DFT results

Task: estimate the r²SCAN result for KWOsO6 (space group P312).
Answer: formation enthalpy -1.8 eV atom⁻¹

Q: What does HSE06 give for CsCdBiCl6 (space group P312)?
A: The formation enthalpy is -1.4 eV atom⁻¹.

Q: What does HSE06 give for K2BaSnI6 (space group R3) (uniaxially strained by -0.8% along [11-20])?
A: The calculated E_gap is 3.6 eV.

Q: What does Boltzmann equation in the hybrid HSE06 give for Ag2Al2SeS3 (space group C2) (temperature: 300)?
A: The orientationally averaged κph at room temperature from the BTE with HSE06 force constants is 1.24 W/m-K, the phonon thermal conductivity κph in the direction where it is lowest, from the Boltzmann equation with HSE06 at room temperature is 1.12 W/m-K, the ratio of maximum to minimum directional lattice thermal conductivity at room temperature from the Boltzmann transport equation with HSE06 is 1.23, the mode-averaged relative phonon linewidth ⟨Γ/ω⟩ (HSE06 + BTE, 300 K) is 4.14 % and the wave-like tunneling fraction of κL at room temperature from the Boltzmann transport equation with HSE06 is 11.78 %.

Q: What does HSE06 give for LaSBr (space group P21/c)?
A: The calculated direct band gap is 3.71 eV and the bandgap calculated with spin–orbit coupling (SOC) is 3.64 eV.

Task: estimate the r²SCAN result for SrPdSn3 (space group I4mm).
Answer: shear modulus G 19.7 GPa, Young modulus 53.7 GPa, Poisson's ratio σ 0.36, volumetric mass density 6.94 g/cm3, bulk modulus (K) 63.7 GPa and AU 0.16

Q: What does r²SCAN give for antiperovskite Ni3InN?
A: The imaginary dielectric function ε2 (interband only) at 3 eV is 12 and the imaginary dielectric function ε2 (interband only) at 5 eV is 8.5.

Task: estimate the r²SCAN result for the (331) surface plane of half-Heusler ZrRhBi (remark: may be polar).
Answer: specific surface energy 1.7 J/m²

Q: What does r2SCAN+rVV10 give for HfZrS6 (space group Pm)?
A: The stiffness matrix element C44 is 20.4 GPa, the stiffness matrix element C55 is 11.3 GPa, the stiffness matrix element C66 is 35.1 GPa, the stiffness matrix element C15 is -0.2 GPa, the stiffness matrix element C25 is 0.6 GPa and the stiffness matrix element C35 is 1.7 GPa.

Q: What does r²SCAN give for Nb2Co2Zn (space group P4/mbm)?
A: The stiffness matrix element C11 is 244 GPa, the stiffness matrix element C12 is 142 GPa, the stiffness matrix element C13 is 126 GPa, the stiffness matrix element C33 is 288 GPa, the stiffness matrix element C44 is 86.3 GPa and the stiffness matrix element C66 is 100 GPa.

Q: What does r2SCAN+rVV10 give for CdWN2 (space group P63/mmc)?
A: The shear modulus G is 65 GPa and the Young modulus is 175 GPa.

Task: estimate the r²SCAN result for NiRhPt (space group Cm).
Answer: stiffness matrix element C44 139 GPa, stiffness matrix element C55 92.8 GPa, stiffness matrix element C66 137 GPa, stiffness matrix element C15 22.1 GPa, stiffness matrix element C25 7.6 GPa and stiffness matrix element C35 -28.0 GPa

Q: What does PBEsol give for YCo2Ge2 (space group I4/mmm) (+3% biaxial strain parallel to (001))?
A: The average volume per atom is 16 A^3/atom.

Q: What does r2SCAN+U+rVV10 give for KNaMnCl4 (space group P21/m)?
A: The splitting between the top valence band and the next same-spin band is 0.23 eV.

Task: estimate the r2SCAN+rVV10 result for RuAl(110) on top of Mo-terminated tungsten carbide-type MoC(0001).
Answer: interface separation energy 4.79 J/m², interfacial work of adhesion (bounded above by 2γ of the metal) 4.79 J/m², equilibrium wetting angle θeq 39.5 degrees and equilibrium interface separation deq 2.31 Å

Q: What does r2SCAN+U give for eldfellite-type NaV(SO4)2?
A: The θCW is -1.4 K.